Simulation summary

GGA-PBEsol gives AlB2-type B$_2$Zr (-1.6% uniaxial strain along [1-100]) a density of states within about 0.2 eV of the Fermi energy of 0.098 states/eV per atom, a strain energy per atom of 4.597 meV per atom and an applied uniaxial stress (σ > 0 for tension) of -9.228 GPa.
r²SCAN+SOC predicts that In4AsSb3 [R3m] has a density of states within about 0.2 eV of the Fermi energy of 0.024 states/eV per atom.
optB88-vdW gives HfTaW$_4$ [Cmmm, orthorhombic] a density of states within about 0.2 eV of the Fermi energy of 0.616 states/eV per atom.
r²SCAN predicts that a (311) slab of Po [Pm$\bar{3}$m, cubic] (6.0 Å film) has a density of states within about 0.2 eV of the Fermi energy of 0.305 states/eV per atom.
HSE gives Cu$_2$GaY$_4$Zn [R$\bar{3}$m, rhombohedral] a density of states within about 0.2 eV of the Fermi energy of 0.515 states/eV per atom.
GGA-PBEsol gives CdHgSb$_4$Sn$_2$ [I$\bar{4}$, tetragonal] a density of states within about 0.2 eV of the Fermi energy of 0.045 states/eV per atom.
LDA+SOC predicts that VAl2 [P6/mmm] has a density of states within about 0.2 eV of the Fermi energy of 1.006 states/eV per atom.
HSEsol predicts that a (110)-oriented film of Co$_2$SiZn (about 11 Å thick (on the ordered crystal's own axes)) has a density of states within about 0.2 eV of the Fermi energy of 0.331 states/eV per atom.
optB88-vdW gives IrRuY [Imma, orthorhombic] a density of states within about 0.2 eV of the Fermi energy of 0.966 states/eV per atom.
AM05 gives Ti2SiC [P4/mmm] (-1% uniaxial strain along [100]) a density of states within about 0.2 eV of the Fermi energy of 0.220 states/eV per atom and a Fermi-surface average of v$_F$ of 3.372 10⁵ m/s.
r²SCAN predicts that Nb$_2$Ta [Cmmm, orthorhombic] has a density of states within about 0.2 eV of the Fermi energy of 1.400 states/eV per atom.
vdW-DF-cx gives N$_2$YZr [P4/mmm, tetragonal] a density of states within about 0.2 eV of the Fermi energy of 0.222 states/eV per atom and a Fermi-surface average of v$_F$ of 8.850 10⁵ m/s.
r²SCAN gives Mn$_3$W$_5$ [I4/mmm, tetragonal] a density of states within about 0.2 eV of the Fermi energy of 0.767 states/eV per atom, a near-E$_F$ spin polarization of 51.87 % and a highest spin moment of any atom of 2.785 μB.
r²SCAN+SOC predicts that a (100) slab of BIrNSr [P4/nmm, tetragonal] (13.1 Å film) has a density of states within about 0.2 eV of the Fermi energy of 0.450 states/eV per atom.
GGA-PBEsol predicts that a (100) slab of Ag$_8$In$_2$Sn [C2/m, monoclinic] (14.3 Å film) (remark: doubtful) has a density of states within about 0.2 eV of the Fermi energy of 0.346 states/eV per atom.
GGA-PBEsol gives BaAgGa3 [I-4m2] (on the lattice of BaMgGa3) a density of states within about 0.2 eV of the Fermi energy of 0.434 states/eV per atom.
vdW-DF3-opt2 predicts that CaCu$_2$ScSi$_2$ [P$\bar{3}$m1, trigonal] (on the lattice of CaScCu2Ga2) has a density of states within about 0.2 eV of the Fermi energy of 0.352 states/eV per atom.
AM05 gives Pt2Pd2Ni5 [C2/m] a density of states within about 0.2 eV of the Fermi energy of 1.648 states/eV per atom, a near-E$_F$ spin polarization of -68.78 % and a highest spin moment of any atom of 0.786 μB.
AM05 predicts that the (110) surface of VCrFe2 [F-43m] (8.0 Å film) (remark: doubtful) has a density of states within about 0.2 eV of the Fermi energy of 1.089 states/eV per atom, a near-E$_F$ spin polarization of 7.37 % and a highest spin moment of any atom of 2.029 μB.
vdW-DF2 predicts that GeTi$_2$ [I4/mmm, tetragonal] has a density of states within about 0.2 eV of the Fermi energy of 1.110 states/eV per atom and an energy relative to the P$\bar{6}$2m phase of 13.97 meV per atom.
r²SCAN predicts that MoFeIr2 [P4/mmm] has a density of states within about 0.2 eV of the Fermi energy of 0.634 states/eV per atom, a Fermi-surface average of v$_F$ of 4.303 10⁵ m/s, a Hill-averaged shear modulus G$_H$ of 209.1 GPa, a polycrystalline Young's modulus (Hill) of 520.6 GPa, a stiffness matrix element C11 of 547.5 GPa and a stiffness matrix element C12 of 238.8 GPa.
GGA-PBEsol gives LaAl2Si2 [P-3m1] (+1% biaxial strain in the (0001) plane) a density of states within about 0.2 eV of the Fermi energy of 0.386 states/eV per atom, a strain energy per atom of 1.580 meV per atom and an avg. in-plane stress (+ = tension) of 1.166 GPa.
SCAN predicts that Se$_2$TaTe$_2$W [P3m1, trigonal] has a density of states within about 0.2 eV of the Fermi energy of 0.496 states/eV per atom.
LDA gives Cu$_2$HgPbS$_4$ [I$\bar{4}$2m, tetragonal] (at 4 GPa) a density of states within about 0.2 eV of the Fermi energy of 0.226 states/eV per atom.